Simulation summary

SrPdGa3 in Cmcm was studied in DFT-r2SCAN, where its unscreened plasma energy of free electrons equals 4.11 eV, its least unscreened plasma energy over polarisations equals 3.66 eV, its lowest plasmon equals 12.49 eV, its plasmonic quality −ε1/ε2 at 633 nm equals 0.44, its sunlight absorbed by an opaque piece equals 38 % and its daylight through a 10 nm film equals 27 %.

Within DFT-r2SCAN, ZnPtPdZr in No. 119 is found to have a unscreened plasma energy of free electrons of 2.47 eV, a least unscreened plasma energy over polarisations of 1.72 eV, a lowest plasmon of 13.14 eV, a sunlight absorbed by an opaque piece of 45 %, a daylight through a 10 nm film of 20 % and a width of hyperbolic range of 0.00 eV.

Within DFT-r2SCAN, GaNi₈Sb₂ in No. 12 is found to have a unscreened plasma energy of free electrons of 3.75 eV, a least unscreened plasma energy over polarisations of 3.45 eV, a lowest plasmon of 17.36 eV, a plasmonic quality −ε1/ε2 at 633 nm of 0.35, a sunlight absorbed by an opaque piece of 39 % and a daylight through a 10 nm film of 29 %.

Within DFT-r2SCAN, Sn₄Ag₄Y₃ in No. 71 is found to have a unscreened plasma energy of free electrons of 2.97 eV, a least unscreened plasma energy over polarisations of 2.16 eV, a lowest plasmon of 12.50 eV, a sunlight absorbed by an opaque piece of 49 %, a daylight through a 10 nm film of 23 % and a width of hyperbolic range of 0.00 eV.